DFT results

Within LDA, Bi2O2Te (bismuth oxytelluride) in I4/mmm is found to have a conventional cell volume (10 atoms) of 194.9 Å³ and a volume per atom of 19.49 Å³.
Within revPBE, CsCl-type ruthenium monoaluminide is found to have a conventional cell volume (Z = 1) of 27.55 Å³.
Within PBEsol, NbRh2Co in P4/mmm is found to have a conventional cell volume of 53.50 Å³ and a number of atoms in the cell of 4.
Within PET-OMat-S (machine-learned potential), In3As2P in Cm is found to have a conventional cell volume of 342.5 Å³ and a number of formula units Z of 2.
Within PBE, Ag4PdNiSn2 in Pm is found to have a conventional cell volume of 143.7 Å³ and a number of atoms in the cell of 8.
Within r²SCAN, NaCeO(PO4) in C2/c is found to have a conventional cell volume of 463.4 Å³ and a number of formula units Z of 4.
Within PBE, Th6IrAl2 in I4/m is found to have a conventional cell volume of 979.9 Å³ and a number of atoms in the cell of 36.
Within r2SCAN+D3(BJ), 1T-VSe2 in P-3m1 is found to have a conventional cell volume of 60.93 Å³, a number of formula units Z of 1 and a volume per atom of 20.31 Å³.
ScB2AlN4 in P-42m was studied in MACE-MPA-0+D3(BJ) (machine-learned potential), where its conventional cell volume equals 70.12 Å³ and its number of atoms in the cell equals 8.
Within optB88-vdW, BaPdGe3 in I4mm is found to have a conventional cell volume (10 atoms) of 227.1 Å³.
Within r²SCAN, CaRu2 in Fd-3m is found to have a conventional cell volume of 429.6 Å³ and a number of atoms in the cell of 24.
Within r²SCAN, Ba3Mg3SbAs2H3 in R3 is found to have a conventional cell volume (hexagonal axes) of 852.2 Å³ and a number of formula units Z of 3.
Within PBEsol, Tl2ClI in Amm2 is found to have a conventional cell volume of 271.5 Å³ and a number of atoms in the cell of 8.
Within r²SCAN, LiLa4AlO8 in Cmmm is found to have a conventional cell volume of 362.6 Å³ and a number of formula units Z of 2.
WLi in Pmma was studied in SevenNet-l3i5 (machine-learned potential), where its conventional cell volume (4 atoms) equals 60.97 Å³.
CoAuZn2 in P4/mmm was studied in PBEsol, where its conventional cell volume (Z = 1) equals 53.07 Å³.